{"formula": "Ru2Si", "sg": "Pnma", "xc": "PET-OMAD-S (machine-learned potential)", "unit cell volume (Z = 4) [Å³]": 154.0}
{"formula": "andalusite (Al₂SiO₅)", "xc": "r²SCAN", "unit cell volume (32 atoms) [Å³]": 342.1}
{"formula": "Ba₂Zn₂Al", "sg": "C2/m", "xc": "PET-OMat-S (machine-learned potential)", "cell volume [Å³]": 307.7, "number of formula units Z": 2}
{"formula": "trigonal Se", "sg": "P3₂21", "xc": "LDA", "unit-cell volume [Å³]": 69.20, "number of atoms in the cell": 3}
{"formula": "CaTi₂SnO₆", "sg": "Amm2", "xc": "HSE", "unit-cell volume (20 atoms) [Å³]": 258.0}
{"formula": "Nb₂AlMo", "sg": "Fm3̄m", "xc": "GGA-PBEsol", "conventional cell volume [Å³]": 262.6, "number of formula units Z": 4}
{"formula": "rock-salt SnP", "xc": "PET-OMat-S (machine-learned potential)", "unit cell volume [Å³]": 175.4, "number of formula units Z": 4}
{"formula": "Mg₄PdAu₃", "sg": "Im3̄m", "xc": "r²SCAN", "unit cell volume (16 atoms) [Å³]": 272.3}
{"formula": "SrIn₄", "sg": "I4/mmm", "xc": "GGA-PBEsol", "cell volume (10 atoms) [Å³]": 284.9}
{"formula": "smithsonite (ZnCO3)", "sg": "R-3c", "xc": "GGA-PBEsol", "unit cell volume (hexagonal axes) [Å³]": 280.5, "number of atoms in the cell": 30, "volume per atom [Å³]": 9.349}
{"formula": "ErAuH₂F₂", "sg": "R3m", "xc": "PBE+D3(BJ)", "volume of the unit cell (hexagonal axes, Z = 3) [Å³]": 264.0, "volume per atom [Å³]": 14.66}
{"formula": "InLuO₃", "sg": "P3m1", "xc": "MACE-MPA-0 (machine-learned potential)", "cell volume V (Z = 1) [Å³]": 63.92}
{"formula": "wurtzite MgSe", "sg": "P63mc", "xc": "PET-OMat-S (machine-learned potential)", "unit cell volume [Å³]": 107.8, "number of atoms in the cell": 4}
{"formula": "ZnSc2In", "sg": "Cmcm", "xc": "PET-OMAD-S (machine-learned potential)", "unit cell volume (Z = 4) [Å³]": 317.7, "volume per atom [Å³]": 19.86}
{"formula": "Sc4Sb3S", "sg": "Cmmm", "xc": "PET-MAD-S 1.6 (machine-learned potential)", "unit cell volume (Z = 2) [Å³]": 377.7}
{"formula": "Y₃RhGe₃", "sg": "C2/m", "xc": "r²SCAN", "unit cell volume (28 atoms) [Å³]": 593.9, "volume per atom [Å³]": 21.21}
{"formula": "AlB₃N₄", "sg": "Amm2", "xc": "GGA-PBEsol", "cell volume [Å³]": 112.3, "number of formula units Z": 2}
{"formula": "Co₈Ni₄P₅", "sg": "I4/m", "xc": "GGA-PBE", "cell volume [Å³]": 366.2, "number of atoms in the cell": 34, "volume per atom [Å³]": 10.77}
{"formula": "LiRh2Ga", "sg": "Fm-3m", "xc": "GAM", "volume of the unit cell (Z = 4) [Å³]": 214.1}
{"formula": "HfZrGe₂O₈", "sg": "I4̄", "xc": "GGA-PBEsol", "cell volume V [Å³]": 247.2, "number of formula units Z": 2}
{"formula": "B2 HfRu", "xc": "GGA-PBEsol", "conventional cell volume (2 atoms) [Å³]": 32.85}
{"formula": "ZrAu", "sg": "Pm3̄m", "xc": "EAM (force field)", "unit cell volume (2 atoms) [Å³]": 42.41, "volume per atom [Å³]": 21.21}
{"formula": "ZrPtSi", "sg": "F4̄3m", "xc": "LDA", "unit cell volume (12 atoms) [Å³]": 218.8}
{"formula": "Sc₂CS", "sg": "R3̄m", "xc": "GGA-PBEsol", "volume of the conventional unit cell (hexagonal axes) [Å³]": 177.0, "number of formula units Z": 3}